compound & symmetry & case & functional & thermal expansion anisotropy (α_max − α_min along the cell axes) from 300 K to 1200 K in MD with a universal potential [10⁻⁶/K] \\
\hline
NiRhAs & P4/nmm & temperature: 1200 & PET-MAD & 3.1 \\